Sc3Ge2 (space group R-3) was studied in DFT-r2SCAN, where its E_above_hull equals 76 meV/atom, its cohesive energy equals 4.82 eV atom⁻¹, its density of states at the Fermi level equals 0.58 per eV per atom, its bare Sommerfeld coefficient equals 6.85 mJ/(mol K²) and its ρ equals 4.45 g/cm3.

Within DFT-r2SCAN, Ca8IrGa2 (space group C2/m) is found to have an E_above_hull of 46 meV/atom, a cohesive energy of 2.99 eV atom⁻¹, a density of states at the Fermi level of 0.76 per eV per atom, a bare Sommerfeld coefficient of 19.7 mJ/(mol K²), a ρ of 3.36 g/cm3 and a formation enthalpy with spin-orbit coupling of -0.301 eV atom⁻¹.

Fe2As3S (space group Pm) was studied in DFT-r2SCAN, where its E_above_hull equals 26 meV/atom, its cohesive energy equals 3.71 eV atom⁻¹, its density of states at the Fermi level equals 0.19 per eV per atom, its bare Sommerfeld coefficient equals 2.64 mJ/(mol K²) and its ρ equals 6.81 g/cm3.

SrY6OsBr12 (space group R-3) was studied in r2SCAN+rVV10, where its E_above_hull equals 1 meV/atom, its cohesive energy equals 4.59 eV atom⁻¹, its density of states at the Fermi level equals 0.22 per eV per atom, its bare Sommerfeld coefficient equals 10.4 mJ/(mol K²), its ρ equals 4.61 g/cm3 and its formation enthalpy with spin-orbit coupling equals -1.872 eV atom⁻¹.

Gd7O12 (space group R-3) was studied in DFT-r2SCAN, where its E_above_hull equals 99 meV/atom, its cohesive energy equals 6.62 eV atom⁻¹, its density of states at the Fermi level equals 0.50 per eV per atom, its bare Sommerfeld coefficient equals 22.2 mJ/(mol K²) and its ρ equals 7.70 g/cm3.

Within r2SCAN+U, Ca3CeTi4O12 (space group Pm) is found to have an E_above_hull of 0.0 meV/atom, a density of states at the Fermi level of 0.15 per eV per atom, a bare Sommerfeld coefficient of 7.2 mJ/(mol K²) and a ρ of 4.67 g/cm3.

AgZn2Al6 (space group C2/c) was studied in DFT-r2SCAN, where its E_above_hull equals 125 meV/atom, its cohesive energy equals 2.93 eV atom⁻¹, its density of states at the Fermi level equals 0.34 per eV per atom, its bare Sommerfeld coefficient equals 7.20 mJ/(mol K²) and its ρ equals 4.52 g/cm3.

Within r2SCAN+rVV10, Ca6Bi2P (space group P2_1/c) is found to have an E_above_hull of 93 meV/atom, a cohesive energy of 3.36 eV atom⁻¹, a density of states at the Fermi level of 0.13 per eV per atom, a bare Sommerfeld coefficient of 2.88 mJ/(mol K²), a ρ of 3.82 g/cm3 and a formation enthalpy with spin-orbit coupling of -0.913 eV atom⁻¹.

Bi-V was studied in r2SCAN+rVV10, where its E_above_hull equals 187 meV/atom, its cohesive energy equals 2.36 eV atom⁻¹, its density of states at the Fermi level equals 0.62 per eV per atom, its bare Sommerfeld coefficient equals 1.46 mJ/(mol K²), its ρ equals 11.36 g/cm3 and its formation enthalpy with spin-orbit coupling equals 0.181 eV atom⁻¹. Experimentally, Bi (R-3m) has a cohesive energy of 207 kJ/mol (atomisation energy), a Sommerfeld coefficient of 0.008 mJ/(mol K²) and a density of 9.808 g/cm³ (298 K).

Fe3Rh3Si2 (space group R3m) was studied in DFT-r2SCAN, where its E_above_hull equals 52 meV/atom, its cohesive energy equals 5.45 eV atom⁻¹, its density of states at the Fermi level equals 0.51 per eV per atom, its bare Sommerfeld coefficient equals 9.68 mJ/(mol K²) and its ρ equals 8.80 g/cm3.

Ti5MnGa2 (space group I4/mmm) was studied in DFT-r2SCAN, where its E_above_hull equals 93 meV/atom, its cohesive energy equals 4.32 eV atom⁻¹, its density of states at the Fermi level equals 0.49 per eV per atom, its bare Sommerfeld coefficient equals 9.12 mJ/(mol K²) and its ρ equals 5.80 g/cm3.

Th4SiPTe2 (space group P2/m) was studied in r2SCAN+rVV10, where its E_above_hull equals 2 meV/atom, its cohesive energy equals 6.18 eV atom⁻¹, its density of states at the Fermi level equals 0.66 per eV per atom, its bare Sommerfeld coefficient equals 12.48 mJ/(mol K²), its ρ equals 8.93 g/cm3 and its formation enthalpy with spin-orbit coupling equals -1.330 eV atom⁻¹.